Computed values

Task: estimate the r2SCAN result for Mg on the Ge site (site 1 of 2) in GeS2 (Fdd2, orthorhombic) (sublattice concentration 1/12).
Answer: lattice constant a 11.73 Å, lattice constant b 23.17 Å, lattice constant c 7.107 Å and mean distance from the doped site to its 4 nearest neighbours 2.442 Å

Task: estimate the LDA result for rock-salt GdAs.
Answer: lattice constant a 5.745 Å
As measured, it has a = 5.854 Å.

Task: estimate the vdW-DF2 result for rock-salt YbSe.
Answer: lattice constant a 6.043 Å
Experiment gives YbSe (Fm-3m) a = 5.93 Å.

Task: estimate the PBEsol result for BaCuSbTe3 (P21/m).
Answer: lattice constant a 9.374 Å, lattice constant b 4.350 Å, lattice constant c 9.531 Å, density 6.200 g/cm³, mean distance to the nearest neighbour 2.893 Å and β of the conventional cell 103.5 °

Q: What does r2SCAN give for KAg2VO4 (I-42m, tetragonal)?
A: The lattice constant a is 5.868 Å and the lattice constant c is 7.056 Å.

Q: What does r2SCAN+D3(BJ) give for Cl on the Se site (site 1 of 6) in NbMo3Se6Te2 (P1, triclinic) (sublattice concentration 1/12)?
A: The lattice constant a is 3.361 Å, the lattice constant b is 5.873 Å, the lattice constant c is 13.72 Å, the mean distance from the doped site to its 3 nearest neighbours is 2.506 Å and the change in volume per atom is -1.020 %.

Task: estimate the r2SCAN result for SnGe (P-3m1, trigonal) (at p = 2 GPa).
Answer: lattice constant a 4.253 Å, lattice constant c 7.144 Å, density 5.678 g/cm³, mean distance to the nearest neighbour 2.592 Å, shortest distance from Sn to its first shell of neighbours 2.628 Å and longest distance from Sn to its first shell of neighbours 2.723 Å

Task: estimate the r2SCAN result for TiNbMo14 (Cmmm) (+1.5% uniaxial strain along [001]).
Answer: lattice constant a 6.313 Å, lattice constant b 8.895 Å, lattice constant c 9.062 Å, density 9.686 g/cm³, mean distance to the nearest neighbour 2.721 Å and shortest distance from Ti to its first shell of neighbours 2.727 Å

Task: estimate the r2SCAN result for Sc on the In site in InGaZnO4 (R3m, rhombohedral) (sublattice concentration 1/4).
Answer: lattice constant a 3.311 Å, lattice constant c 25.76 Å, mean distance from the doped site to its 6 nearest neighbours 2.150 Å and change in volume per atom -0.690 %

Task: estimate the r2SCAN result for NiCuAl (Cmcm, orthorhombic) ((010) in-plane biaxial strain of +1.2%).
Answer: lattice constant a 3.103 Å, lattice constant b 11.72 Å, lattice constant c 3.906 Å, density 6.976 g/cm³, mean distance to the nearest neighbour 2.475 Å and shortest distance from Ni to its first shell of neighbours 2.467 Å

Q: What does r2SCAN give for Ca on the Na site in Na2AgP (Cmcm, orthorhombic) (sublattice concentration 1/16)?
A: The lattice constant a is 8.614 Å, the lattice constant b is 7.134 Å, the lattice constant c is 5.584 Å, the mean distance from the doped site to its 15 nearest neighbours is 3.354 Å and the change in volume per atom is -0.041 %.

Task: estimate the r2SCAN result for MgZn4S3Te2 (Cm, monoclinic).
Answer: lattice constant a 7.002 Å, lattice constant b 4.043 Å and lattice constant c 16.96 Å